Simulation summary

At the HSE level, ZnHg2SeTe2 (P3m1) shows a unit-cell volume (Z = 1) of 187.4 Å³.